We ran HSE on the Zn 2p3/2 core level of ZnC4N6 (zinc dicyanamide) in Pnma, no. 62 and found that its E_B referred to the valence-band maximum (VBM) is 1017.00 eV.
When the P 2p3/2 core level of chalcopyrite magnesium silicon phosphide is calculated with HSE, the E_B referred to the valence-band maximum (VBM) is 127.49 eV.
We ran HSE on the Ir 4f7/2 core level of Ca3IrO6 in R-3 and found that its E_B referred to the valence-band maximum (VBM) is 62.24 eV.
We ran HSE on the Al 2p3/2 core level of Al4CO4 (aluminum tetraoxycarbide) in Cmc2_1, no. 36 and found that its E_B referred to the valence-band maximum (VBM) is 71.32 eV.
When the Fe 2p3/2 core level of Bi2Fe4O9 in Pbam, no. 55 is calculated with HSE, the E_B referred to the valence-band maximum (VBM) is 706.93 eV.
We ran r²SCAN on the In 3d core level of ordered In0.5Al0.5P in I-42d, no. 122 (reference: indium, in space group 139) and found that its E_B referred to the valence-band maximum (VBM) is 443.64 eV, its core-level shift is -0.26 eV, its core-level shift in the initial-state approximation is -0.93 eV and its screening correction to the initial-state core-level shift is 0.67 eV.
When the O 1s core level of inverse perovskite Ba3GeO in Pnma, no. 62 (reference: IrO2, in space group 136) is calculated with r²SCAN, the E_B referred to the valence-band maximum (VBM) is 529.25 eV, the core-level shift is -0.75 eV, the core-level shift in the initial-state approximation is -1.44 eV and the screening correction to the initial-state core-level shift is 0.70 eV.
We ran HSE on the O 1s core level of SrZrO3 (strontium zirconium oxide) in P4/mbm, no. 127 and found that its E_B referred to the valence-band maximum (VBM) is 526.22 eV.
When the S 2p core level of ordered GeSe0.5S0.5 in P2_1/m, no. 11 (reference: 2H-TaS2, in space group 194) is calculated with r²SCAN, the E_B referred to the valence-band maximum (VBM) is 161.50 eV, the core-level shift is 0.69 eV, the core-level shift in the initial-state approximation is 0.62 eV and the screening correction to the initial-state core-level shift is 0.07 eV.
When the Mg 2p3/2 core level of α-magnesium bismuthide in P-3m1, no. 164 is calculated with HSE, the E_B referred to the valence-band maximum (VBM) is 50.61 eV.
We ran r²SCAN on the Sr 3d core level of Sr2P2S6 in P2_1/c, no. 14 (reference: strontium, in space group 225) and found that its E_B referred to the valence-band maximum (VBM) is 132.68 eV, its core-level shift is -1.52 eV, its core-level shift in the initial-state approximation is -2.89 eV and its screening correction to the initial-state core-level shift is 1.37 eV.
When the Zn 2p core level of zinc silicate-III in Pnma, no. 62 (reference: zinc, in space group 194) is calculated with r²SCAN, the E_B referred to the valence-band maximum (VBM) is 1019.87 eV, the core-level shift is -1.93 eV, the core-level shift in the initial-state approximation is -4.47 eV and the screening correction to the initial-state core-level shift is 2.54 eV.
When the O 1s core level of orthorhombic Ni4Nb2O9 in Pbcn, no. 60 is calculated with HSE, the E_B referred to the valence-band maximum (VBM) is 527.34 eV.
We ran HSE on the Mg 2p3/2 core level of Cu2MgO3 in Pmmn, no. 59 and found that its E_B referred to the valence-band maximum (VBM) is 47.18 eV.
When the O 1s core level of B-type dysprosium(III) oxide (reference: IrO2, in space group 136) is calculated with r²SCAN, the E_B referred to the valence-band maximum (VBM) is 527.56 eV, the core-level shift is -2.44 eV, the core-level shift in the initial-state approximation is -4.06 eV and the screening correction to the initial-state core-level shift is 1.62 eV.
We ran HSE on the O 1s core level of α-magnesium orthogermanate and found that its E_B referred to the valence-band maximum (VBM) is 526.96 eV.
We ran HSE on the Ba 3d5/2 core level of Ba3P4 in Fdd2, no. 43 and found that its E_B referred to the valence-band maximum (VBM) is 775.45 eV.